Simulation summary

CsYbBr3 (Pm-3m)
functional: r²SCAN+SOC
cell volume V: 179.9 Å³
number of formula units Z: 1
volume per atom: 35.98 Å³

trigonal B3InN2As2 (P3m1, trigonal)
functional: DFT-LDA
cell volume V: 95.76 Å³
number of formula units Z: 1

tetragonal Cs2PbCl2Br2 (I4/mmm, tetragonal)
functional: HSE06 hybrid DFT
cell volume V (Z = 2): 590.8 Å³

monoclinic HfZrSe4 (C2/m, monoclinic)
functional: PET-OMAD-S+D3(BJ) (machine-learned potential)
cell volume V: 270.7 Å³
number of formula units Z: 2